{"formula": "Pt3In2Sn", "sg": "Cmcm", "xc": "r2SCAN meta-GGA", "states at the Fermi level per eV per atom of its element (Pt 5d)": 0.18, "states at the Fermi level per eV per atom of its element (In 5s)": 0.077, "states at the Fermi level per eV per atom of its element (In 5p)": 0.34, "states at the Fermi level per eV per atom of its element (Sn 5s)": 0.069, "states at the Fermi level per eV per atom of its element (Sn 5p)": 0.43}